DFT results

Na2CuP in Cmcm, no. 63
functional: AFQMC on cohesion (against r2SCAN+rVV10)
ΔE_coh (AFQMC − DFT): -0.13 eV per atom